Simulation summary

r2SCAN+U+rVV10 gives Sr2CrO3Br [P4/nmm] an energy above hull of 0.0 meV/atom and a density of 5.13 g/cm³.
r2SCAN with HSE06 band edges predicts that monoclinic BaSc$_{2}$Si$_{3}$O$_{10}$ [P2$_{1}$/m] (remark: only lower bounds) has a p type limit above valence band of 1.48 eV and a n type limit below conduction band of 1.07 eV.
r2SCAN meta-GGA gives trigonal Zn$_{2}$Ga$_{3}$Ge$_{5}$ [P-3m1] a formation energy of 0.02 eV/atom.
HSE06 with spin–orbit coupling gives In$_{0.75}$Ga$_{0.25}$As$_{0.5625}$P$_{0.4375}$/InAsP (P content 68.75%) grown on InP(001) an electron barrier from the first layer into the second of 0.0620 eV, a hole barrier from the first layer into the second of 0.0645 eV, a computed first layer's gap of 0.894 eV and a computed second layer's gap of 1.02 eV.